{"formula": "C17H21N", "sg": "No. 2", "xc": "r2SCAN+rVV10", "average partial charge on carbon by Bader partitioning [e]": 0.05, "average partial charge on hydrogen by Bader partitioning [e]": 0.01, "average partial charge on nitrogen by Bader partitioning [e]": -1.07}
{"formula": "Fr2BiInI6", "sg": "No. 225", "xc": "r2SCAN+rVV10", "average partial charge on francium by Bader partitioning [e]": 0.87, "average partial charge on bismuth by Bader partitioning [e]": 1.07, "average partial charge on indium by Bader partitioning [e]": 0.72, "average partial charge on iodine by Bader partitioning [e]": -0.59}
{"formula": "Rb3BrCl6", "sg": "No. 55", "xc": "r2SCAN+rVV10", "average partial charge on rubidium by Bader partitioning [e]": 0.87, "average partial charge on bromine by Bader partitioning [e]": 0.64, "average partial charge on chlorine by Bader partitioning [e]": -0.54}
{"formula": "Pt2MnAl", "sg": "No. 139", "xc": "r2SCAN", "average partial charge on platinum by Bader partitioning [e]": -1.53, "average partial charge on manganese by Bader partitioning [e]": 1.01, "average partial charge on aluminum by Bader partitioning [e]": 2.06}
{"formula": "RbY(SeO3)Cl2", "sg": "P-1", "xc": "r2SCAN", "average partial charge on rubidium by Bader partitioning [e]": 0.89, "average partial charge on yttrium by Bader partitioning [e]": 2.28, "average partial charge on selenium by Bader partitioning [e]": 2.10, "average partial charge on chlorine by Bader partitioning [e]": -0.80, "average partial charge on oxygen by Bader partitioning [e]": -1.22}
{"formula": "Sc2CoAs", "sg": "No. 38", "xc": "r2SCAN", "average partial charge on scandium by Bader partitioning [e]": 1.51, "average partial charge on cobalt by Bader partitioning [e]": -1.34, "average partial charge on arsenic by Bader partitioning [e]": -1.68}
{"formula": "Ta6Nb5Sb", "sg": "Immm", "xc": "r2SCAN", "average partial charge on tantalum by Bader partitioning [e]": 0.01, "average partial charge on niobium by Bader partitioning [e]": 0.19, "average partial charge on antimony by Bader partitioning [e]": -1.02}
{"formula": "MgAg2Au", "sg": "No. 216", "xc": "r2SCAN", "average partial charge on magnesium by Bader partitioning [e]": 1.61, "average partial charge on silver by Bader partitioning [e]": -0.25, "average partial charge on gold by Bader partitioning [e]": -1.12}
{"formula": "Li2HgGeO4", "sg": "No. 121", "xc": "r2SCAN", "average partial charge on lithium by Bader partitioning [e]": 0.90, "average partial charge on mercury by Bader partitioning [e]": 0.99, "average partial charge on germanium by Bader partitioning [e]": 2.41, "average partial charge on oxygen by Bader partitioning [e]": -1.30}
{"formula": "Ca8Ga2Ge", "sg": "No. 12", "xc": "r2SCAN", "average partial charge on calcium by Bader partitioning [e]": 1.16, "average partial charge on gallium by Bader partitioning [e]": -3.11, "average partial charge on germanium by Bader partitioning [e]": -3.02}
{"formula": "NaMg2RuH7", "sg": "No. 194", "xc": "r2SCAN", "average partial charge on sodium by Bader partitioning [e]": 0.85, "average partial charge on magnesium by Bader partitioning [e]": 1.69, "average partial charge on ruthenium by Bader partitioning [e]": -0.32, "average partial charge on hydrogen by Bader partitioning [e]": -0.56}
{"formula": "GdYO2Se", "sg": "No. 156", "xc": "r2SCAN", "average partial charge on gadolinium by Bader partitioning [e]": 2.05, "average partial charge on yttrium by Bader partitioning [e]": 2.14, "average partial charge on oxygen by Bader partitioning [e]": -1.42, "average partial charge on selenium by Bader partitioning [e]": -1.35}
{"formula": "BaTbMn2O5", "sg": "No. 129", "xc": "r2SCAN+U", "average partial charge on barium by Bader partitioning [e]": 1.56, "average partial charge on terbium by Bader partitioning [e]": 2.20, "average partial charge on manganese by Bader partitioning [e]": 1.58, "average partial charge on oxygen by Bader partitioning [e]": -1.38}
{"formula": "NpSbTe", "sg": "No. 129", "xc": "r2SCAN+rVV10", "average partial charge on neptunium by Bader partitioning [e]": 1.55, "average partial charge on antimony by Bader partitioning [e]": -0.49, "average partial charge on tellurium by Bader partitioning [e]": -1.06}
{"formula": "Pt2InS3", "sg": "No. 164", "xc": "r2SCAN", "average partial charge on platinum by Bader partitioning [e]": 0.17, "average partial charge on indium by Bader partitioning [e]": 0.91, "average partial charge on sulfur by Bader partitioning [e]": -0.42}
{"formula": "CaBi6V4O20", "sg": "No. 2", "xc": "r2SCAN", "average partial charge on calcium by Bader partitioning [e]": 1.65, "average partial charge on bismuth by Bader partitioning [e]": 2.03, "average partial charge on vanadium by Bader partitioning [e]": 2.25, "average partial charge on oxygen by Bader partitioning [e]": -1.14}
{"formula": "CsRb2Np3O12", "sg": "No. 166", "xc": "r2SCAN", "average partial charge on cesium by Bader partitioning [e]": 0.88, "average partial charge on rubidium by Bader partitioning [e]": 0.92, "average partial charge on neptunium by Bader partitioning [e]": 2.96, "average partial charge on oxygen by Bader partitioning [e]": -0.97}
{"formula": "Sc2Rh3Ir3", "sg": "No. 47", "xc": "r2SCAN", "average partial charge on scandium by Bader partitioning [e]": 1.63, "average partial charge on rhodium by Bader partitioning [e]": -0.41, "average partial charge on iridium by Bader partitioning [e]": -0.68}
{"formula": "Sn5Bi", "sg": "No. 191", "xc": "r2SCAN", "average partial charge on tin by Bader partitioning [e]": 0.02, "average partial charge on bismuth by Bader partitioning [e]": -0.12}
{"formula": "TiTa", "sg": "No. 11", "xc": "r2SCAN", "average partial charge on titanium by Bader partitioning [e]": 0.67, "average partial charge on tantalum by Bader partitioning [e]": -0.67}
{"formula": "Cu2HgF4", "sg": "No. 15", "xc": "r2SCAN", "average partial charge on copper by Bader partitioning [e]": 1.26, "average partial charge on mercury by Bader partitioning [e]": 0.33, "average partial charge on fluorine by Bader partitioning [e]": -0.71}
{"formula": "Ag3TaF8", "sg": "No. 21", "xc": "r2SCAN+rVV10", "average partial charge on silver by Bader partitioning [e]": 0.75, "average partial charge on tantalum by Bader partitioning [e]": 3.28, "average partial charge on fluorine by Bader partitioning [e]": -0.69}
{"formula": "Tl4PuO5", "sg": "No. 87", "xc": "r2SCAN+U", "average partial charge on thallium by Bader partitioning [e]": 0.71, "average partial charge on plutonium by Bader partitioning [e]": 2.64, "average partial charge on oxygen by Bader partitioning [e]": -1.09}
{"formula": "Mg2Ru3Ga5", "sg": "No. 15", "xc": "r2SCAN", "average partial charge on magnesium by Bader partitioning [e]": 1.58, "average partial charge on ruthenium by Bader partitioning [e]": -1.10, "average partial charge on gallium by Bader partitioning [e]": 0.03}